Simulation summary

r²SCAN with HSE06 band edges predicts that crystalline Au3V on amorphous ZrO2 (remark: a learned potential made the glass; doubtful) has a barrier height ΦBp of 3.40 eV.